First-principles data

monoclinic YCuSe2 (C2/m, #12)
functional: PBEsol
m_h* (harmonic average over directions): 0.340 mₑ
modulus of rigidity (Hill average): 28.30 GPa
Young's modulus (Voigt–Reuss–Hill average): 72.97 GPa
Poisson's ratio (Voigt–Reuss–Hill average): 0.289
longitudinal wave velocity of the polycrystalline aggregate: 4.049 km/s